Calculated properties

r2SCAN meta-GGA run on Zr2RuIn (P4/mmm), at 4 GPa finished: density of states within about 0.2 eV of the Fermi level = 0.738 states/eV per atom, mean Fermi velocity = 2.973 10⁵ m/s
r2SCAN meta-GGA run on rhombohedral PtRbF6 (#148), on the lattice of KPtF6 finished: density of states within about 0.2 eV of the Fermi level = 1.269 states/eV per atom
HSE06 hybrid DFT run on Sc2PtPd, (110) film, about 9 Å thick (remark: doubtful) finished: density of states within about 0.2 eV of the Fermi level = 0.451 states/eV per atom
r2SCAN meta-GGA run on cubic Ag3AsSe4 (#215), -2.4% biaxial strain in the (111) plane, other dimensions held (remark: doubtful) finished: density of states within about 0.2 eV of the Fermi level = 0.348 states/eV per atom
optB88-vdW run on cubic Ni7Ge (#225), +3.6% biaxial strain in the (001) plane finished: density of states within about 0.2 eV of the Fermi level = 1.364 states/eV per atom, spin polarisation near the Fermi level = -58.49 %, largest spin moment on one atom = 0.520 μB
optB86b-vdW run on NbSnS3Se (P3m1) finished: density of states within about 0.2 eV of the Fermi level = 0.390 states/eV per atom
rSCAN run on tetragonal HfTi2Sb (#123), on the lattice of Ti2NbSb finished: density of states within about 0.2 eV of the Fermi level = 1.020 states/eV per atom, mean Fermi velocity = 2.575 10⁵ m/s
r2SCAN meta-GGA run on RuNi3Pt2 (P3m1), on the lattice of RuNi3Cu2 finished: density of states within about 0.2 eV of the Fermi level = 1.053 states/eV per atom, spin polarisation near the Fermi level = -40.85 %, largest spin moment on one atom = 0.782 μB